First-principles data

tetragonal CdAg2O4 (space group I4_1/a, #88) by r2SCAN with HSE06 band edges (remark: only lower bounds) -> p-type pinning energy E_pin(p) − E_VBM 0.25 eV, EC − EF at the n-type dopability limit -1.06 eV